r2SCAN+rVV10 gives Sn3TeSe8 in R-3m (remark: without LO-TO splitting) a highest-frequency Γ mode without LO–TO splitting of 248 cm⁻¹. r2SCAN gives Ca4Al2Si2O11 in C2 a stiffness matrix element C44 of 75.7 GPa, a stiffness matrix element C55 of 75.1 GPa, a stiffness matrix element C66 of 91.9 GPa, a stiffness matrix element C15 of 16.6 GPa, a stiffness matrix element C25 of -18.5 GPa and a stiffness matrix element C35 of -0.7 GPa. r2SCAN gives the (001) facet of Co2CaGeSi in I4mm (terminated by Ge over 2 Co) an E_vac − EF of 4.64 eV. r2SCAN predicts that Ag2PbTiF8 in P2/m has a magnitude of the Ti quadrupole coupling constant of 25.5 MHz and a frequency of the uppermost Ti NQR line of 5.28 MHz. r2SCAN predicts that Ca6SbO8 in Fm-3m has an imaginary part of the dielectric constant due to interband transitions at 3 eV of 1.2 and an imaginary part of the dielectric constant due to interband transitions at 5 eV of 0.43. r2SCAN+rVV10 with HSE06 band edges predicts that MoSe2(0001) (P63/mmc) covered by YBO3(100) (Cmcm) has a VBO (YBO3 − MoSe2) of -1.65 eV and a CBO (YBO3 − MoSe2) of 4.07 eV. r2SCAN+rVV10 with HSE06 band edges predicts that Se on Hg's site in HgCd3Se4 in P-43m has a (+2/+1) CTL above the VBM of 0.16 eV, a (+2/+1) CTL below the CBM of 0.91 eV, a (+1/0) CTL above the VBM of 0.38 eV and a donor ionization energy (+1/0) of 0.68 eV. r2SCAN and HSE06 gives BaNpP2O8 in C2/c a strongest IR peak position of 975 cm⁻¹, an intensity of the strongest IR band of 2096 km/mol, a total IR intensity of 9449 km/mol and a max. polar LO freq. of 1147 cm⁻¹. RS-DDH gives MgSc2SeSTe2 in P1 a calculated minimum direct band gap of 2.757 eV. r2SCAN predicts that YAl3O6 in C2/c (at 600 K) has a cutoff frequency for 50% of the phonon heat transport in 100 nm grains of 102 cm⁻¹ and a cutoff frequency for 90% of the phonon heat transport in 100 nm grains of 435 cm⁻¹. r2SCAN gives InMg5Sr6 in Cmmm a stiffness matrix element C11 of 47.4 GPa, a stiffness matrix element C12 of 1.8 GPa, a stiffness matrix element C13 of 17.7 GPa, a stiffness matrix element C22 of 46.1 GPa, a stiffness matrix element C23 of 18.1 GPa and a stiffness matrix element C33 of 31.0 GPa. r2SCAN+rVV10 gives UBaLiSe3 in P21/m a net magnetic moment μ of 0.00 μB per atom. PBEsol predicts that Fe2Pt5Ni in I4/mmm (biaxially strained by -3.6% in the (001) plane) has a lowest q = 0 optical phonon frequency ν_opt (minus sign if imaginary) of 54.02 cm⁻¹. r2SCAN+rVV10 gives La2GeS in R-3m a magnitude of the Ge quadrupole coupling constant of 1.04 MHz, a frequency of the uppermost Ge NQR line of 0.173 MHz, a main component Vzz of the EFG tensor at S of -1.49 ×10²¹ V/m², an EFG asymmetry parameter η at the S site of 0.00, a magnitude of the S quadrupole coupling constant of 2.49 MHz and a frequency of the uppermost S NQR line of 1.25 MHz. r2SCAN+rVV10 gives chalcopyrite SnMgSb2 a n(Sn 5s) per atom summed over filled states of 1.4, a DOS-weighted average of E − E_VBM over occupied Sn 5s states of -7.79 eV, a n(Sn 5p) per atom summed over filled states of 2.4, a n(Sb 5s) per atom summed over filled states of 1.7, a DOS-weighted average of E − E_VBM over occupied Sb 5s states of -9.01 eV and a n(Sb 5p) per atom summed over filled states of 4.0. r2SCAN+rVV10 shifted to the HSE06 gap predicts that Li3CmTe3 in R-3 has an E_onset (direct absorption, α = 1/μm) of 3.18 eV, a calculated absorption onset relative to the band gap of 0.58 eV, an E_onset (direct absorption, α = 10/μm) of 3.39 eV, a direct absorption coefficient at 589 nm of 0.00 per μm and an ideal solar conversion efficiency of a 0.5 micron thick PV cell without phonon-assisted absorption of 2.5 %. r2SCAN predicts that the (110) facet of SnSi2O6 in C2/c (terminated by O over SnO) has a perpendicular relaxation of the outermost oxygen atoms away from the slab's central plane of 0.17 Å. SevenNet-l3i5 (machine-learned potential) predicts that In2Ag2SO3 in Pm (remark: doubtful: the cell and its end members may not have kept one structure) has a mixing energy relative to AgInO2 and AgInS2 in the R-3m structure of 72.86 meV/atom. r2SCAN+U shifted to the HSE06 gap predicts that MoTiInO6 in P42nm has a calculated absorption onset relative to the band gap of 0.06 eV, an E_onset (direct absorption, α = 10/μm) of 3.14 eV, a direct absorption coefficient at 589 nm of 0.36 per μm and an ideal solar conversion efficiency of a 0.5 micron thick PV cell without phonon-assisted absorption of 16.6 %. r2SCAN+rVV10 with HSE06 band edges predicts that GaN(11-20) (P63mc) with an YMg(100) (Pm-3m) overlayer (remark: this method failed a lab check: a barrier's change between two metals on one substrate) has an n-SBH of 1.24 eV and a p-SBH of 1.96 eV. r2SCAN gives NiZrGe half-Heusler (600 K) a phononic part of the thermal conductivity of 10 W/m·K, a κL (isotopically pure) of 11 W/m·K, a κL at 100 nm grain size of 7.6 W/m·K, a lattice thermal diffusivity (D_lat) of 4.1 mm²/s, an isochoric heat capacity per unit volume of 2.43 MJ/(m³ K) and a heat-capacity-weighted anharmonic linewidth-to-frequency ratio in percent of 0.98. r2SCAN+U gives AgMnF6 in I4/mmm a first-order pressure coefficient of the electronic gap of -67.8 meV/GPa, a calculated derivative of the band gap with respect to ln V of 4.56 eV, a calculated change in the smallest direct energy gap per unit volumetric strain of 4.36 eV, a logarithmic derivative of the magnetic moment with respect to volume of -0.01 and a bulk modulus of 67.3 GPa. r2SCAN+rVV10 predicts that CsAcTe4 in P4/nbm has an E above hull of 13 meV/atom, a cohesive energy (E_coh) of 3.66 eV per atom, a D_calc of 5.89 g/cm3 and a ΔHf (incl. SOC) of -1.215 eV per atom. r2SCAN+rVV10 predicts that AlGa2Sb3 in I-4m2 has a B/G ratio of 1.67, a longitudinal speed of sound of 4.45 km/s, a shear-wave speed cs of 2.57 km/s, a vm of 2.85 km/s, a θ_Debye of 277 K and a lower limit of lattice thermal conductivity of 0.57 W/m·K. r2SCAN gives Al8AgY2 in P4/mmm an average Bader volume per Y atom of 15.7 Å³, an average Bader volume per Ag atom of 31.1 Å³ and an average Bader volume per Al atom of 18.3 Å³. r2SCAN gives BiZr2Hf in I-4 a Fermi-level density of states g(EF) in the presence of SOC of 0.55 per eV per atom. PBEsol predicts that Al2GaIn5As8 in Amm2 has a heat of formation of -0.26 eV per atom. HSE06 gives Ag2LaSi2 in I4/mmm a lowest q = 0 optical phonon frequency ν_opt (minus sign if imaginary) of 100.1 cm⁻¹. r2SCAN+rVV10 predicts that BaP15 in P-1 has an E_exf per unit area of 24.6 meV/Å², an exfoliation energy of 48 meV/atom, a monolayer DOS at EF of 0.34 per eV per atom, a work function of the layer of 4.12 eV and an overall nucleus-to-nucleus thickness of the 2D sheet of 10.11 Å. r2SCAN gives AlMo3O6 in C2/m a D_calc of 6.21 g/cm3, an E_compound − E_competing phases of 149 meV/atom and a cohesive energy (E_coh) of 5.85 eV per atom. r2SCAN with HSE06 band edges gives silicon on the oxygen site in m-zirconium oxide (Wyckoff position 4e at (0.43, 0.17, 0.66)) (remark: further charges may be stable) a ZPL for capture of a valence-band hole (initial charge state +2) of 2.88 eV, a Franck–Condon shift for hole capture at charge +2 of 1.00 eV, an average phonon energy for hole capture in charge state +2 of 61 meV, a S (Huang–Rhys, lower bound) for h⁺ capture at q = +2 of 16.2 and a PL peak position for radiative hole capture by the +2 charge state of 1.89 eV. r2SCAN gives Zr3FeZn in Fmmm a closest Zn–Zn contact distance of 2.32 Å and a first-neighbor distance r(Zr–Fe) of 2.62 Å.